According to r2SCAN+U, CuHgCoF6 (C2/c) has an energy above the convex hull of 34 meV per atom, a theoretical density of 5.99 g/cc and a formation energy per atom including spin-orbit coupling of -1.909 eV atom⁻¹.